| crystal | space group | method | result |
|---|---|---|---|
| monoclinic Y₈GaAl₂ intermetallic | C2/m, no. 12 | DFT (r2SCAN) | saturation magnetization 0.031 T; spin polarisation at the Fermi level -19 % |
| tetragonal perovskite strontium zirconate | - | hybrid DFT (HSE06) | calculated energy band gap 5.22 eV |
| LaTiSbO6 | P312 | DFT (r2SCAN) | heat of formation -2.84 eV atom⁻¹ |
| Cd2CoO4 | Fddd | DFT (r2SCAN) | net spin moment 0.00 Bohr magnetons per atom |